Simulation summary

Formula & Space group & Case & Functional & Result \\
\hline
rhombohedral ScSb$_3$SeTe$_5$ & R3m & - & r2SCAN+D3(BJ) & lowest optical phonon at the zone centre (negative if imaginary) 17.65 cm⁻¹ \\
tetragonal ordered In$_{0.4}$Al$_{0.6}$P & I$\bar{4}$m2 & external pressure of 3 GPa & HISS & lowest optical phonon at the zone centre (negative if imaginary) 64.53 cm⁻¹ \\
monoclinic Cu$_2$MnGeSe$_3$Te & Cm & - & PET-OMat-S (machine-learned potential) & lowest optical phonon at the zone centre (negative if imaginary) 50.94 cm⁻¹ \\
β-manganese pyrovanadate & C2/m & biaxial ε$_∥$ = -2.4%, (001) plane & GAM & lowest optical phonon at the zone centre (negative if imaginary) 56.65 cm⁻¹ \\
rhombohedral AuAgCl$_6$ & R$\bar{3}$ & -1.5% biaxial (0001) strain at constant perpendicular cell length & DFT-r2SCAN & lowest optical phonon at the zone centre (negative if imaginary) 72.54 cm⁻¹ \\
stannite Cu2ZnSiTe4 & I-42m & - & PET-OMAD-S (machine-learned potential) & lowest optical phonon at the zone centre (negative if imaginary) 50.63 cm⁻¹ \\
hexagonal Hf$_2$ZnN & P6$_3$/mmc & external pressure of 1.5 GPa & DFT-r2SCAN & lowest optical phonon at the zone centre (negative if imaginary) 48.65 cm⁻¹ \\
trigonal MgBe$_2$F$_6$ & P$\bar{3}$1m & - & DFT-r2SCAN & lowest optical phonon at the zone centre (negative if imaginary) 143.0 cm⁻¹; mean electronic relative permittivity 2.114; long-wavelength refractive index (mean over directions) 1.454; birefringence (extraordinary less ordinary index) -0.015 \\
monoclinic Pb$_3$S$_2$Se & C2/c & - & DFT-r2SCAN & lowest optical phonon at the zone centre (negative if imaginary) 10.49 cm⁻¹ \\
rhombohedral InPS$_2$ & R$\bar{3}$m & - & DFT-PBEsol & lowest optical phonon at the zone centre (negative if imaginary) -262.4 cm⁻¹ \\
trigonal CrTiWN$_3$ & P3m1 & - & PET-OMat-S (machine-learned potential) & lowest optical phonon at the zone centre (negative if imaginary) 106.0 cm⁻¹ \\
rhombohedral LaNi$_2$Si & R$\bar{3}$m & - & DFT-r2SCAN & lowest optical phonon at the zone centre (negative if imaginary) 86.83 cm⁻¹ \\
RbLiMg3O4 & Cm & - & SevenNet-l3i5+D3(BJ) (machine-learned potential) & lowest optical phonon at the zone centre (negative if imaginary) 97.60 cm⁻¹ \\
YLi5F8 & I-4m2 & - & DFT-r2SCAN & lowest optical phonon at the zone centre (negative if imaginary) 57.90 cm⁻¹ \\
Ti2VSi3 & Amm2 & +1.6% biaxial strain in the (100) plane, other dimensions held & DFT-r2SCAN & lowest optical phonon at the zone centre (negative if imaginary) 149.6 cm⁻¹ \\
As4Se3 & R-3m & at 3 GPa & DFT (LDA) & lowest optical phonon at the zone centre (negative if imaginary) 56.71 cm⁻¹ \\